{"compound": "LaPdBi2", "space_group": "P4/nmm", "method": "TASK", "mean density of states in a window of roughly ±0.2 eV centred on EF [states/eV per atom]": 0.591}
{"compound": "Zr6ON2", "space_group": "Pnnm", "method": "DFT-r2SCAN", "maximum phonon energy [meV]": 61}